crystal & space group & theory & remark & net moment [μB/formula unit] \\
\hline
rhombohedral Bi3InTe6 & R3m & r²SCAN+rVV10 & - & 0.00 \\
PrW2B6 & Immm & DFT-PBE & 4f moments left out & 0.00 \\
orthorhombic Hf3InN & Cmcm & DFT-r2SCAN & - & 0.00 \\
tetragonal Mn2AuZn & P4/mmm & DFT-PBE & - & 0.00 \\
monoclinic CsVS2 & C2/c & r²SCAN+rVV10 & - & 0.00 \\
Fe2MnSn & Cmcm & DFT-PBE & - & 7.06 \\
Cu2MgSiSe2S2 & C2 & r²SCANh & - & 0.00 \\
hexagonal Ni2P & - & revTPSS & - & 0.00 \\